formula & symmetry & system & functional & remark & result & observed \\
\hline
KRhTe$_{2}$ & P$\bar{3}$m1, #164 & - & DFT-HSE06 & - & theoretical band gap 0.97 eV & - \\
CoIr3 & P4/mmm & - & DFT-r2SCAN & - & magnitude of m$_{s}$(Co) with SOC 1.90 Bohr magnetons; magnitude of m$_{s}$(Ir) with SOC 0.18 Bohr magnetons; total spin moment M$_{spin}$ with spin–orbit coupling (SOC) 2.03 μB per formula unit & - \\
Pd$_{5}$Pt$_{2}$Al & Pbam, #55 & - & DFT-r2SCAN & - & color coordinate L* 86; CIELAB red-green coordinate a* 1; CIELAB b* (+ yellow, − blue) 4; chroma C* 4 & - \\
Cu$_{2}$ZnSnSe$_{2}$Te$_{2}$ & Fmm2, #42 & Mg dopant on a Cu site, 1 in 8 & DFT-r2SCAN & - & density of states within about 0.4 eV of the Fermi energy 0.191 states/eV per atom & - \\
VFeSb(11$\bar{2}$0) & P6$_{3}$/mmc, #194 & 8.7 Å film & DFT-r2SCAN & doubtful & magnetic moment per atom 0.30 μ_B/atom & - \\
HgCrO$_{4}$ (mercury(II) chromate) & Cmcm, #63 & - & r2SCAN+rVV10 & - & formation energy from the elements -1.35 eV/atom & - \\
Sc$_{2}$Ir$_{2}$O$_{7}$ & Fd$\bar{3}$m, #227 & - & DFT-r2SCAN & - & Curie point T$_{c}$ 140 K; mean-field ordering temperature 296 K; Curie–Weiss temperature 296 K; magnon bandwidth 222 meV & - \\
Lu$_{2}$O$_{3}$ (lutetium(III) oxide) & Cmcm, #63 & -3% biaxial strain in the (010) plane & DFT-HSE06 & - & R at 589 nm 11.87 %; refractive index at 589 nm 2.051; Im(ñ) at 589 nm 0.000; refractive index at 193 nm 2.439; Im(ñ) at 193 nm 0.279 & unstrained Lu2O3 (Ia-3): refractive index = 1.9349 (at 589 nm) \\
LiNaAg$_{2}$I$_{4}$ & I$\bar{4}$2m, #121 & - & evGW0@r2SCAN & - & theoretical band gap 4.37 eV & - \\
CaSn$_{2}$Te$_{3}$ & P$\bar{3}$m1, #164 & - & DFT-PBEsol & - & electron effective mass m* 0.15 m0 & - \\
CaBiOsO$_{6}$ & P$\bar{3}$1c, #163 & - & DFT-r2SCAN & - & average volume per atom 13.9 Å3/atom & - \\
TlAgTe & Pnma, #62 & - & r2SCAN+rVV10 & - & compression modulus 44 GPa & - \\
SrCa$_{8}$Sb$_{6}$ & R$\bar{3}$, #148 & holes in the valence band & HSE06+SOC & - & thermopower at 600 K for a doping level of 1e+18 cm⁻³ 516 μV/K; thermopower at 600 K for a doping level of 1e+19 cm⁻³ 320 μV/K; thermopower at 600 K for a doping level of 1e+20 cm⁻³ 144 μV/K; thermopower at 600 K for a doping level of 1e+21 cm⁻³ 41 μV/K & - \\
LiCa$_{2}$C$_{3}$H & P4/mbm, #127 & vacant Li site, in the growth that favours it most & r2SCAN with HSE06 band edges & - & formation energy in the 0 charge state with the Fermi level at the valence band maximum 1.08 eV; formation energy in the -1 charge state with the Fermi level at the valence band maximum 1.09 eV & - \\
AgZn$_{2}$Al & R$\bar{3}$m, #166 & - & DFT-r2SCAN & - & density 7.12 g/cm^3; energy above the convex hull of competing phases 38 meV per atom; cohesive energy per atom 2.34 eV/atom; electronic density of states at the Fermi level N(E$_{F}$) 0.26 per eV per atom & - \\
RbNaSc2S4 & P-6m2 & - & DFT-r2SCAN & - & density 3.043 g/cm^3; average nearest-neighbor distance 2.726 Å; cell parameter a 3.797 Å; c-axis lattice parameter 14.28 Å; mean distance d$_{avg}$ of the 6 nearest atoms from the Na site 2.905 Å & - \\
TiMnPtAl & F$\bar{4}$3m, #216 & - & DFT-r2SCAN & signs depend on the cell's orientation & piezo constant e14 -1.43 C m⁻² & - \\
Bi2PdO4 & P4/ncc & (111) surface, ending in half a plane of Bi over O, O, BiPdO, O, half a plane of Bi and O, from the bulk band edges & DFT-r2SCAN & - & surface electron affinity χ 3.37 eV & - \\
ZnVN$_{2}$ & Pna2$_{1}$, #33 & - & DFT-r2SCAN & - & elastic shear modulus 54 GPa; elastic modulus 147 GPa & - \\
NiTiO$_{3}$ (nickel titanium oxide) & P1, #1 & - & r2SCAN+U & - & electron eff. mass (7° off the (100) normal) 7.6 m0; conduction-band effective mass at 12° to the b direction 13 m0; m$_{e}$* at 7° from c 23 m0 & - \\
Ni$_{2}$Ge (dinickel germanide) & P$\bar{1}$, #2 & - & DFT-r2SCAN & - & color coordinate L* 77; CIELAB red-green coordinate a* 2; CIELAB b* (+ yellow, − blue) 7; chroma C* 7 & - \\
KAlTe$_{2}$ & C2/c, #15 & - & HSE06+D3 & - & magnetic moment per atom 0.00 μ_B/atom & - \\
NH4Al(BH4)4 & Fddd & - & r2SCAN+rVV10 & - & abs(C$_{Q}$) for Al 4.94 MHz; max. NQR freq. (Al) 1.48 MHz; principal EFG component V$_{zz}$ at the B site -1.10 ×10²¹ V/m²; EFG asymmetry (B) 0.41; abs(C$_{Q}$) for B 1.08 MHz; max. NQR freq. (B) 0.554 MHz & - \\
interface between CoSi and InP (001) & - & - & DFT-r2SCAN & - & interfacial energy 1.40 J/m² & - \\